[PBEsol] D019 Ni3Al: cell volume V (Z = 2) = 87.32 Å³